| compound | space group | case | functional | theoretical VBM–CBM gap [eV] |
|---|---|---|---|---|
| Ag(NO3)2 | C2/c | - | HSE06 hybrid DFT | 1.54 |
| BaCaAlAu2 | I-4m2 | on the lattice of BaCaMgAu2 | GGA-PBEsol | 0.00 |